Computed values

Within SevenNet-0 (machine-learned potential), TlInF₆ (R3̄, No. 148) is found to have a cell volume V (hexagonal axes) of 399.0 Å³ and a number of atoms in the cell of 24. HfVW₂ (Cmmm, No. 65) was studied in r²SCAN, where its cell volume V equals 130.7 Å³ and its number of formula units Z equals 2. Within GGA-PBEsol, Cu₈Ga₇SbO₁₆ (C2/m, No. 12) is found to have a cell volume V of 732.8 Å³, a number of formula units Z of 2 and a volume per atom of 11.45 Å³. Within r2SCAN+rVV10, La₂Al₁₇ (R3̄m, No. 166) is found to have a cell volume V (hexagonal axes, Z = 3) of 1041 Å³.